DFT results

formula; symmetry; method; result
GaCa; #63; r2SCAN; "interband ε2 at 0.5 eV 10; interband ε2 at 0.75 eV 12; interband ε2 at 1 eV 12; interband ε2 at 1.25 eV 20; interband ε2 at 1.5 eV 24; interband ε2 at 2 eV 15"
Ru₂WTa₃; #74; r2SCAN; "interband ε2 at 3 eV 25; interband ε2 at 5 eV 16"
Al₂ZnAg₂; #15; r2SCAN; "interband ε2 at 3 eV 14; interband ε2 at 5 eV 2.3"
NbV2Ga2; C2/m; r2SCAN; "interband ε2 at 0.5 eV 52; interband ε2 at 0.75 eV 47; interband ε2 at 1 eV 40; interband ε2 at 1.25 eV 36; interband ε2 at 1.5 eV 32; interband ε2 at 2 eV 22"
AgLa₃N; #63; r2SCAN+rVV10; "interband ε2 at 0.5 eV 70; interband ε2 at 0.75 eV 52; interband ε2 at 1 eV 34; interband ε2 at 1.25 eV 22; interband ε2 at 1.5 eV 20; interband ε2 at 2 eV 11"
Au₂IrSc₄; #166; r2SCAN; "interband ε2 at 0.5 eV 45; interband ε2 at 0.75 eV 32; interband ε2 at 1 eV 41; interband ε2 at 1.25 eV 36; interband ε2 at 1.5 eV 22; interband ε2 at 2 eV 11"
TiVCr; I4mm; r2SCAN; "interband ε2 at 0.5 eV 35; interband ε2 at 0.75 eV 47; interband ε2 at 1 eV 27; interband ε2 at 1.25 eV 23; interband ε2 at 1.5 eV 29; interband ε2 at 2 eV 24"
Cd₂BaSbP; #156; r2SCAN+rVV10; "interband ε2 at 0.5 eV 1.5; interband ε2 at 0.75 eV 2.3; interband ε2 at 1 eV 1.9; interband ε2 at 1.25 eV 1.7; interband ε2 at 1.5 eV 2.2; interband ε2 at 2 eV 9.9"
SrPa4O10; I4/mmm; r2SCAN; "interband ε2 at 3 eV 0.14; interband ε2 at 5 eV 4.9"
Sc2BiSe; R3m; r2SCAN; "interband ε2 at 3 eV 10; interband ε2 at 5 eV 6.7"
SnAgSc; #186; r2SCAN; "interband ε2 at 3 eV 14; interband ε2 at 5 eV 7.1"
Zn₄IrRh₃; #123; r2SCAN; "interband ε2 at 3 eV 12; interband ε2 at 5 eV 4.5"